Formula; Space group; Case; Method; E_surf [J/m2]
(100) CdSn4Se5 surface; I4/m; 9.3 Å film; PBEsol; 0.34
(111) MnAlSbO5 surface; Pbam; -; r2SCAN+U; 0.65